We ran r2SCAN on Sr5Au2 (C2/c) and found that its energy above hull is 0.0 meV/atom, its cohesive energy is 2.77 eV/atom, its states at Fermi level is 0.82 per eV per atom, its unenhanced Sommerfeld coefficient is 13.51 mJ/(mol K²), its density is 5.03 g/cm³ and its formation energy with spin-orbit coupling is -0.519 eV/atom.
We ran r2SCAN on TiMnAs2 (P-3m1) and found that its energy above hull is 0.0 meV/atom, its cohesive energy is 4.19 eV/atom, its states at Fermi level is 0.43 per eV per atom, its unenhanced Sommerfeld coefficient is 4.04 mJ/(mol K²) and its density is 6.02 g/cm³.
When YAu4Zn6 (P-6m2) is calculated with r2SCAN, the energy above hull is 14 meV/atom, the cohesive energy is 2.81 eV/atom, the states at Fermi level is 0.37 per eV per atom, the unenhanced Sommerfeld coefficient is 9.6 mJ/(mol K²), the density is 10.95 g/cm³ and the formation energy with spin-orbit coupling is -0.404 eV/atom.
When ScTiAl4 (F-43m) is calculated with r2SCAN, the energy above hull is 53 meV/atom, the cohesive energy is 4.29 eV/atom, the states at Fermi level is 0.42 per eV per atom, the unenhanced Sommerfeld coefficient is 5.88 mJ/(mol K²) and the density is 3.27 g/cm³.
We ran r2SCAN on Mg4AgZn2 (R-3m) and found that its energy above hull is 75 meV/atom, its cohesive energy is 1.88 eV/atom, its states at Fermi level is 0.31 per eV per atom, its unenhanced Sommerfeld coefficient is 5.18 mJ/(mol K²) and its density is 4.11 g/cm³.
When Rb3Ce2PaSe6 (C2/m) is calculated with r²SCAN+rVV10, the energy above hull is 18 meV/atom, the cohesive energy is 4.70 eV/atom, the states at Fermi level is 0.54 per eV per atom, the unenhanced Sommerfeld coefficient is 15.4 mJ/(mol K²), the density is 5.28 g/cm³ and the formation energy with spin-orbit coupling is -1.845 eV/atom.
When CaAu6Zn2 (P6/mmm) is calculated with r2SCAN, the energy above hull is 100 meV/atom, the cohesive energy is 3.15 eV/atom, the states at Fermi level is 0.36 per eV per atom, the unenhanced Sommerfeld coefficient is 7.56 mJ/(mol K²), the density is 11.83 g/cm³ and the formation energy with spin-orbit coupling is -0.325 eV/atom.
We ran r2SCAN on Lu3Al2 (P42/mnm) and found that its energy above hull is 8 meV/atom, its cohesive energy is 4.40 eV/atom, its states at Fermi level is 0.59 per eV per atom, its unenhanced Sommerfeld coefficient is 6.90 mJ/(mol K²) and its density is 8.12 g/cm³.
When Ca3Ni6As5 (Pmmn) is calculated with r2SCAN, the energy above hull is 13 meV/atom, the cohesive energy is 4.18 eV/atom, the states at Fermi level is 0.65 per eV per atom, the unenhanced Sommerfeld coefficient is 21.6 mJ/(mol K²) and the density is 6.21 g/cm³.
We ran r2SCAN on SrCa2Zn (Pnma) and found that its energy above hull is 23 meV/atom, its cohesive energy is 1.97 eV/atom, its states at Fermi level is 0.82 per eV per atom, its unenhanced Sommerfeld coefficient is 7.76 mJ/(mol K²) and its density is 2.60 g/cm³.
We ran r2SCAN on MgRh2Ga4 (P42/mnm) and found that its energy above hull is 93 meV/atom, its cohesive energy is 3.90 eV/atom, its states at Fermi level is 0.33 per eV per atom, its unenhanced Sommerfeld coefficient is 5.46 mJ/(mol K²) and its density is 7.57 g/cm³.
When Ni2RhTe2 (P21/m) is calculated with r2SCAN, the energy above hull is 110 meV/atom, the cohesive energy is 4.04 eV/atom, the states at Fermi level is 0.58 per eV per atom, the unenhanced Sommerfeld coefficient is 6.85 mJ/(mol K²), the density is 8.59 g/cm³ and the formation energy with spin-orbit coupling is -0.172 eV/atom.
We ran r2SCAN on Ti2Nb (I4/mmm) and found that its energy above hull is 65 meV/atom, its cohesive energy is 5.20 eV/atom, its states at Fermi level is 1.17 per eV per atom, its unenhanced Sommerfeld coefficient is 8.28 mJ/(mol K²) and its density is 5.89 g/cm³.
We ran r2SCAN on La3Rh2In4 (P-6) and found that its energy above hull is 10 meV/atom, its cohesive energy is 4.36 eV/atom, its states at Fermi level is 0.57 per eV per atom, its unenhanced Sommerfeld coefficient is 12.15 mJ/(mol K²) and its density is 8.01 g/cm³.
When La2InSn8 (P4/mmm) is calculated with r2SCAN, the energy above hull is 88 meV/atom, the cohesive energy is 3.64 eV/atom, the states at Fermi level is 0.52 per eV per atom, the unenhanced Sommerfeld coefficient is 13.5 mJ/(mol K²), the density is 7.01 g/cm³ and the formation energy with spin-orbit coupling is -0.336 eV/atom.
We ran r2SCAN on Sr2Ni3CuSb4 (P-4m2) and found that its energy above hull is 25 meV/atom, its cohesive energy is 3.73 eV/atom, its states at Fermi level is 0.46 per eV per atom, its unenhanced Sommerfeld coefficient is 10.9 mJ/(mol K²), its density is 7.13 g/cm³ and its formation energy with spin-orbit coupling is -0.561 eV/atom.